InAs in P4/nmm was studied in rev-vdW-DF2, where its lowest Γ-point phonon frequency excluding acoustic modes (imaginary reported as negative) equals 63.08 1/cm.
tetragonal RuGaBiO₆ in P4₂nm (at 300 K) was studied in DFT (r2SCAN), where its 50% thermal conductivity accumulation frequency at 100 nm grain size equals 92 1/cm and its 90% thermal conductivity accumulation frequency at 100 nm grain size equals 222 1/cm.
A 2D slab of Sn₂TiSe₆ was studied in BLYP (remark: doubtful: the gap is so narrow that the bands may be crossed or inverted), where its calculated smallest direct gap equals 0.535 eV.
Within r2SCAN+rVV10, a neutral P vacancy defect in orthorhombic ordered InAs₀.₂₅P₀.₇₅ in Amm2 (site 4d at 0 0.25 0.62, P-rich) is found to have an unrelaxed formation energy E_f of 3.14 eV.
orthorhombic Cu₃Pt₆WMo₂ in Cmmm (+1% biaxial strain in the (001) plane) was studied in PET-OMat-S (machine-learned potential), where its strain energy Es equals 2.363 meV per atom and its direction-averaged in-plane stress σip (positive for tension) equals 2.441 GPa.
O vacancy in Ca4Nb2O9 in P21/c (site 4e at 0.48 0.21 0.22, in the growth that favours it most) was studied in r2SCAN with HSE06 band edges (remark: further charges may be stable), where its formation energy at the VBM for charge state +2 equals -6.01 eV, its formation energy at the VBM for charge state +1 equals -2.20 eV and its formation energy at the VBM for charge state 0 equals 2.06 eV.
Within DFT (r2SCAN), monoclinic Au₆AgZr in C2/m is found to have a λ_dip (reflectance) of 570 nm and a reflectance at the dip minimum of 51 %.
HgGa4Sb4Te in R3m was studied in GW (G0W0@HSE06), where its calculated minimum direct band gap equals 0.64 eV, its Z factor at the valence band edge equals 0.76 and its quasiparticle renormalization factor Z at the CBM equals 0.77.
NaInPo2 in I4/mcm was studied in r2SCAN+rVV10 shifted to the HSE06 gap, where its ordinary-ray index of refraction at a wavelength of 589 nm equals 4.06 and its c-axis refractive index at 589 nm equals 5.20.
Ga2SeS in P-3m1 was studied in r2SCAN+rVV10, where its E(VB) − E(VB−1) equals 0.78 eV.
GdGeSbO6 in P312 was studied in DFT (r2SCAN), where its Gd 5d electron count per atom (filled states) equals 1.0, its centroid of the occupied Gd 5d PDOS (E_VBM = 0) equals -2.51 eV, its Gd 4f electron count per atom (filled states) equals 7.1, its centroid of the occupied Gd 4f PDOS (E_VBM = 0) equals -2.18 eV, its Ge 4s electron count per atom (filled states) equals 0.6 and its centroid of the occupied Ge 4s PDOS (E_VBM = 0) equals -6.95 eV.
Within DFT (r2SCAN), tetragonal GaZn₄Pt₅ in P4/mmm is found to have a Pt–Zn nearest-neighbor distance of 2.65 Å and a Pt–Ga nearest-neighbor distance of 2.66 Å.
Within DFT (r2SCAN), the orthorhombic PdSrO₃(111) surface in C222₁ (SrO₂ termination above Pd, from the bulk band edges) is found to have a surface ionization potential of 5.3 eV.
monoclinic ordered GeSe₀.₂₅S₀.₇₅ in Pm was studied in r2SCAN and r2SCAN+rVV10, where its maximum electronic contribution to the Pockels coefficient equals 1.57 pm/V.
Within HSE03, rhombohedral CdPb₃Se₂Te₂ in R3̄m is found to have a calculated smallest direct gap of 1.074 eV and an orientationally averaged effective hole mass (harmonic average) of 0.330 m_e.
Within hybrid DFT (HSE06), a defect pair of In replacing Zn and In replacing Zn in zinc monoxide (ZnO) is found to have a net spin magnetic moment ms at defect charge +2 of 0 μB.